{"compound": "K2NaBP2", "space_group": "R-3m", "method": "r²SCAN+rVV10", "heat of formation [eV per atom]": -0.45}
{"compound": "NaCuCd3S4", "space_group": "R3m", "method": "r²SCANh", "heat of formation [eV per atom]": -0.83}